Simulation summary

r²SCAN gives Pd₈In₂Ge in Immm a L* of 82, a colour parameter a* of 1, a CIELAB b* (+ yellow, − blue) of 6 and a C* of 6.
r²SCAN predicts that Ca₃Au₈Sb in R3m has a L* of 80, a colour parameter a* of 3, a CIELAB b* (+ yellow, − blue) of 2 and a C* of 4.
r²SCAN predicts that Pd2Ag3Au in P-3m1 has a L* of 85, a colour parameter a* of -1, a CIELAB b* (+ yellow, − blue) of 9 and a C* of 9.
r2SCAN+rVV10 predicts that AgInSe2 in R3m has a L* of 56, a colour parameter a* of 1, a CIELAB b* (+ yellow, − blue) of -1 and a C* of 1.
r²SCAN gives La₂Rh₃ZnSb₄ in P4̄m2 a L* of 73, a colour parameter a* of 0.00, a CIELAB b* (+ yellow, − blue) of 0.00 and a C* of 0.00.
r²SCAN predicts that Sc2HgTl in Fm-3m has a L* of 77, a colour parameter a* of -1, a CIELAB b* (+ yellow, − blue) of -2 and a C* of 2.
r²SCAN predicts that MoNiPd in Imm2 has a L* of 83, a colour parameter a* of 0.00, a CIELAB b* (+ yellow, − blue) of -4 and a C* of 4.
r²SCAN predicts that Mg₂Rh₂Zn₃ in C2/m has a L* of 79, a colour parameter a* of -2, a CIELAB b* (+ yellow, − blue) of 13 and a C* of 13.
r²SCAN gives LaPdGeP in P4/nmm a L* of 68, a colour parameter a* of -3, a CIELAB b* (+ yellow, − blue) of -8 and a C* of 8.
r²SCAN predicts that Hf4PtGa3 in Pmm2 has a L* of 76, a colour parameter a* of 1, a CIELAB b* (+ yellow, − blue) of 6 and a C* of 6.
r²SCAN gives SrLa₂Ge₆ in P6/mmm a L* of 80, a colour parameter a* of -1, a CIELAB b* (+ yellow, − blue) of 3 and a C* of 3.
r²SCAN predicts that LaScNiP₂ in P6₃mc has a L* of 71, a colour parameter a* of -1, a CIELAB b* (+ yellow, − blue) of 4 and a C* of 4.
r²SCAN predicts that La₂Au₃ZnSn₄ in P4̄m2 has a L* of 80, a colour parameter a* of 0.00, a CIELAB b* (+ yellow, − blue) of 0.00 and a C* of 0.00.
r²SCAN predicts that CeRh2As2 in P4/nmm has a L* of 74, a colour parameter a* of 2, a CIELAB b* (+ yellow, − blue) of 5 and a C* of 6.
r²SCAN gives CaYPd in I4mm a L* of 80, a colour parameter a* of 2, a CIELAB b* (+ yellow, − blue) of 16 and a C* of 16.
r²SCAN gives EuZn in Pm3̄m a L* of 74, a colour parameter a* of 4, a CIELAB b* (+ yellow, − blue) of -1 and a C* of 4.